Simulation summary

RbCu2VS4 (Ama2, orthorhombic), Dy-for-Cu substitution, 4b position, fractional coordinates 0.25, 0.4, 0.25, optimal growth conditions for forming the defect by r2SCAN with HSE06 band edges (remark: further charges may be stable) => defect formation energy at the valence band maximum (q = +2) 0.60 eV, defect formation energy at the valence band maximum (q = +1) 1.18 eV
bixbyite diindium trioxide (Ia-3, cubic), O vacancy, under the most favorable growth conditions for the defect by r2SCAN with HSE06 band edges (remark: further charges may be stable) => defect formation energy at the valence band maximum (q = +2) -3.84 eV, defect formation energy at the valence band maximum (q = +1) -1.48 eV, defect formation energy at the valence band maximum (q = 0) 1.08 eV
Cu2ZnSiTe2S2 (C2, monoclinic), Li-for-Zn substitution, under the most favorable growth conditions for the defect by r2SCAN with HSE06 band edges => defect formation energy at the valence band maximum (q = 0) 0.78 eV, defect formation energy at the valence band maximum (q = -1) 0.86 eV
c-elemental silicon, Co at an interstitial site, under the most favorable growth conditions for the defect by r2SCAN with HSE06 band edges => defect formation energy at the valence band maximum (q = +1) 1.91 eV, defect formation energy at the valence band maximum (q = 0) 2.70 eV, defect formation energy at the valence band maximum (q = -1) 3.87 eV